First-principles data

[MACE-MPA-0+D3(BJ) (machine-learned potential)] delafossite CuGaO2 [R-3m]: conventional cell volume (hexagonal axes) = 134.1 Å³, number of atoms in the cell = 12
[DFT-PBEsol] NiAgCu2 [I-4m2]: cell volume V (Z = 2) = 98.91 Å³
[DFT-PBEsol] NpRh2Ge2 [I4/mmm, #139]: cell volume V (Z = 2) = 170.8 Å³, volume per atom = 17.08 Å³
[DFT-r2SCAN] RbMnZnAs2 [Cccm, #66]: unit cell volume = 494.0 Å³, number of formula units Z = 4
[DFT-HSE06] BiZn2BF4 [I-4, #82]: unit cell volume (Z = 4) = 681.0 Å³, volume per atom = 21.28 Å³
[PBE+D3(BJ)] ordered Rb0.5K0.5Br [P4/mmm, #123]: unit cell volume (4 atoms) = 130.8 Å³
[MACE-MPA-0 (machine-learned potential)] Fe2MnNi9 [Cmmm, #65]: volume of the conventional unit cell (Z = 2) = 270.0 Å³
[r²SCAN+U] MnMo(BO3)2 [R-3, #148]: cell volume V (hexagonal axes, 30 atoms) = 299.1 Å³
[DFT-r2SCAN] Ag3Fe(CN)6 [P-31m, #162]: unit-cell volume (16 atoms) = 287.5 Å³
[DFT-PBEsol] CoPt2Rh12 [I4/m, #87]: volume of the unit cell (30 atoms) = 406.2 Å³, volume per atom = 13.54 Å³
[DFT-r2SCAN] Co2Fe2O3N [Cmm2, #35]: unit cell volume = 182.4 Å³, number of atoms in the cell = 16, volume per atom = 11.40 Å³
[DFT-r2SCAN] ScTeS [C2/m, #12]: cell volume = 329.6 Å³, number of atoms in the cell = 12
[PET-MAD-S 1.6 (machine-learned potential)] VRuBi [F-43m, #216]: cell volume V (12 atoms) = 231.8 Å³, volume per atom = 19.32 Å³
[MACE-MPA-0 (machine-learned potential)] ScTaNb [P3m1]: conventional cell volume = 58.18 Å³, number of atoms in the cell = 3
[PET-OMat-S (machine-learned potential)] PbSnSe2 [R-3m, #166]: unit cell volume (hexagonal axes) = 346.8 Å³, number of atoms in the cell = 12
[DFT-PBE] NbMo3 [Cmmm, #65]: unit cell volume (Z = 2) = 130.5 Å³, volume per atom = 16.31 Å³